Q: What does DFT (r2SCAN) give for the silver thallium selenide AgTlSe (Pnma)?
A: The volume of the conventional unit cell is 297.3 Å³ and the number of formula units Z is 4.